The 193Ir Mössbauer spectrum of Hf4Ir2Cu3 (space group P-3m1) was studied in r2SCAN meta-GGA, where its Ir IS vs. Ir metal equals 2.52 mm/s.
The 193Ir Mössbauer spectrum of tetragonal Sc3IrGa2 (space group P4/mmm) was studied in r2SCAN meta-GGA, where its Ir IS vs. Ir metal equals 1.35 mm/s.
Within r2SCAN meta-GGA, the 193Ir Mössbauer spectrum of HfIrPt2 (space group P4/mmm) is found to have an Ir IS vs. Ir metal of -0.09 mm/s.
The 193Ir Mössbauer spectrum of trigonal BaMgIrO6 (space group P312) was studied in r2SCAN meta-GGA, where its Ir IS vs. Ir metal equals 2.43 mm/s.
The 193Ir Mössbauer spectrum of orthorhombic La5IrSi2 (space group Pnma) was studied in r2SCAN meta-GGA, where its Ir IS vs. Ir metal equals 3.06 mm/s.
The 193Ir Mössbauer spectrum of orthorhombic FeCo14Ir (space group Amm2) was studied in r2SCAN meta-GGA, where its Ir IS vs. Ir metal equals 1.27 mm/s.
Within r2SCAN meta-GGA, the 193Ir Mössbauer spectrum of trigonal CsIrZnH6 (space group P312) is found to have an Ir IS vs. Ir metal of 0.19 mm/s.
Within r2SCAN meta-GGA, the 193Ir Mössbauer spectrum of hexagonal BaIr (space group P6_3/mmc) is found to have an Ir IS vs. Ir metal of 2.75 mm/s.